First-principles data

crystal & space group & case & measured & functional & remark & result \\
\hline
tetragonal Pd$_{4}$BaGe$_{4}$ & I4/m & - & - & r2SCAN & - & orbital-resolved DOS at E$_{F}$ for Ba 5d (eV⁻¹ per Ba atom) 0.42; orbital-resolved DOS at E$_{F}$ for Pd 4d (eV⁻¹ per Pd atom) 0.15; orbital-resolved DOS at E$_{F}$ for Ge 4s (eV⁻¹ per Ge atom) 0.026; orbital-resolved DOS at E$_{F}$ for Ge 4p (eV⁻¹ per Ge atom) 0.37 \\
HfFeNiSi2 & I-4m2 & (100) surface, 7.4 Å film & - & HISS & doubtful: it includes the strain energy of another functional's geometry & γ$_{surf}$ 1.8 J m-2 \\
orthorhombic ZnSc$_{2}$As & Amm2 & - & - & r2SCAN & - & average imaginary part of the interband relative permittivity (800–2500 nm) 22 \\
monoclinic MoO$_{2}$IBr & Cc & - & - & r²SCAN+rVV10 shifted to the HSE06 gap & - & long-wavelength refractive index 3.36; high-frequency dielectric constant ε$_{∞}$ 11.3; index of refraction at 589 nm 2.62; Δn (long-wavelength limit) 1.470; birefringence at a wavelength of 589 nm 0.022; photon energy at which the direct absorption coefficient reaches 1 μm⁻¹ 1.06 eV \\
Sr3ZnPtO6 & R-3c & Li on Sr's site, in the growth that favours it most & - & r²SCAN with HSE06 band edges & further charges may be stable & formation energy in the 0 charge state with the Fermi level at the valence band maximum 1.69 eV; formation energy in the -1 charge state with the Fermi level at the valence band maximum 2.47 eV \\
trigonal ScAgSe$_{2}$ & P-3m1 & hole-type charge carriers & - & r²SCAN + spin-orbit coupling & The undoped crystal's own electrons and holes change the coefficient by 10 μV/K or more up to 10¹⁸ per cm³ at 900 K, and the second set's often at heavier doping and lower temperature too. Those values hang on the gap, and on giving electrons and holes the same relaxation time. r2SCAN usually makes a gap too narrow. HSE06 gives these bands a gap of 1.38 eV & peak τ-scaled power factor σS²/τ at 300 K 30 ×10¹⁰ W/(m K² s); peak τ-scaled power factor σS²/τ at 600 K 74 ×10¹⁰ W/(m K² s); peak τ-scaled power factor σS²/τ at 900 K 120 ×10¹⁰ W/(m K² s) \\
BaTa2O6 & Pbam & - & BaTa2O6 (orthorhombic): band gap 4.1 eV & GW (G0W0 from r²SCAN) & - & theoretical electronic band gap 4.9 eV \\
FePd3 & P63/mmc & - & FePd3 (Cu3Au type, Pm-3m): saturation moment per atom 1.09 μB (0 K, ordered state) & r2SCAN & - & net magnetization 1.1 μB per atom \\
Ba3NF3 & P21/m & interstitial F & - & HSE06 & further charges may be stable & E(0/−1) - E$_{VBM}$ 0.53 eV; E$_{CBM}$ - E(0/−1) 1.75 eV \\
tetragonal Al$_{3}$Ni$_{12}$Nb & P4/mmm & - & - & r2SCAN & - & volume scaling exponent of the magnetic moment 1.19; incompressibility K 209 GPa \\
orthorhombic NiCo$_{3}$Fe$_{4}$ & Pmmm & - & - & PET-OMat-S (machine-learned potential) & - & softest optical mode frequency at q = 0 (negative if unstable) 61.13 cm⁻¹ \\
phenacite-type trigermanium tetranitride & - & temperature: 300 K & - & r2SCAN & - & median free path ℓ of the phonons that carry heat 89 nm; median v$_{g}$ of heat-carrying phonons 3.6 km s⁻¹; median τ of heat-carrying phonons 25 ps \\
hexagonal LiMnO$_{4}$·3H$_{2}$O & P6$_{3}$mc & hole-type charge carriers & - & r²SCAN + spin-orbit coupling & The holes are so heavy that they may hop rather than move in bands, which the calculation assumes & 600 K Seebeck coefficient when doped to 1e+18 carriers per cubic centimeter 885 μV K⁻¹; 600 K Seebeck coefficient when doped to 1e+19 carriers per cubic centimeter 687 μV K⁻¹; 600 K Seebeck coefficient when doped to 1e+20 carriers per cubic centimeter 488 μV K⁻¹; 600 K Seebeck coefficient when doped to 1e+21 carriers per cubic centimeter 287 μV K⁻¹ \\
cubic GaCoRuTa & F-43m & neutral Ta$_\text{Ga}$ defect, supercell size: 32 atoms & - & PBEsol+DMFT & - & largest local d moment surviving at long times in the paramagnet 0.786 μB; maximum instantaneous local moment of a d shell 1.547 μB \\
tetragonal In$_{2}$Ir$_{2}$Ac & I4/mmm & - & - & r²SCAN+rVV10 & - & theoretical density 12.37 g/cc; energy relative to competing phases -24 meV per atom; cohesive energy E$_{c}$ 5.41 eV/atom; N(E$_{F}$) 0.71 per eV per atom \\
orthorhombic Ba$_{2}$OS & Pmn2$_{1}$ & temperature: 300 K & - & r²SCAN+rVV10 & - & phonon frequency below which 50% of the heat is carried 47 cm⁻¹; phonon frequency below which 90% of the heat is carried 101 cm⁻¹ \\
orthorhombic RuThDy$_{2}$ & Pnma & - & - & r2SCAN & - & average volume per atom 27 Å3/atom \\
monoclinic Pb$_{2}$RuMgO$_{6}$ & C2/m & - & - & PBEsol & - & softest optical mode frequency at q = 0 (negative if unstable) 54.09 cm⁻¹ \\
monoclinic C$_{7}$H$_{5}$MgNO$_{5}$ & P2$_{1}$/c & - & - & r²SCAN+rVV10 shifted to the HSE06 gap & - & long-wavelength refractive index 1.73; high-frequency dielectric constant ε$_{∞}$ 2.98; index of refraction at 589 nm 1.76; Δn (long-wavelength limit) 0.268; birefringence at a wavelength of 589 nm 0.302; ν$_{d}$ 27 \\
TmAsSe & Pnma & - & - & r2SCAN & - & CIELAB lightness L* 73; CIELAB a* -3; b* value 14; C* value in CIELAB color space 15 \\
a-In$_{0.72}$Si$_{0.22}$Ge$_{0.06}$O$_{x}$ & - & - & - & r²SCAN+rVV10 & a learned potential made the glass; this method failed its lab check; its conductivities tend to be low & k$_{AF}$ (T = 100 K) 0.393 W/(m·K); k$_{AF}$ (T = 150 K) 0.507 W/(m·K); k$_{AF}$ (T = 200 K) 0.581 W/(m·K); k$_{AF}$ (T = 250 K) 0.631 W/(m·K); k$_{AF}$ (T = 400 K) 0.710 W/(m·K); k$_{AF}$ (T = 500 K) 0.734 W/(m·K) \\
tetragonal AlTi$_{2}$ScN & P4/mmm & - & - & r2SCAN & - & average Bader volume of Sc 10.8 Å³; average Bader volume of Ti 12.3 Å³; average Bader volume of Al 26.6 Å³; average Bader volume of N 12.4 Å³ \\
monoclinic V$_{5}$Se$_{4}$S$_{4}$ & C2/m & - & - & r²SCAN shifted to the HSE06 gap & - & long-wavelength refractive index 3.96; high-frequency dielectric constant ε$_{∞}$ 15.7; index of refraction at 589 nm 3.19; Δn (long-wavelength limit) 0.728; birefringence at a wavelength of 589 nm 1.336; photon energy at which the direct absorption coefficient reaches 1 μm⁻¹ 0.88 eV \\
2D heterostructure Bi$_{2}$Te$_{2}$S/InSe & - & - & - & r²SCAN+rVV10 with HSE06 band edges & - & conduction band step from the bottom layer to the top layer -0.873 eV \\